When N on O's site in KBaYSi2O7 in P21/c (site 4e at 0.18 0.7 0.76, in the growth that favours it most) is calculated with r2SCAN with HSE06 band edges (remark: further charges may be stable), the formation energy E_f of the defect with charge 0 for a Fermi level at the top of the valence band is 1.93 eV and the formation energy E_f of the defect with charge -1 for a Fermi level at the top of the valence band is 4.61 eV. We ran r2SCAN with HSE06 band edges on Mn at the Sb position (Mn_Sb) in double perovskite Ba2O6SbY (in the growth that favours it most) and found that its formation energy E_f of the defect with charge -4 for a Fermi level at the top of the valence band is 16.43 eV.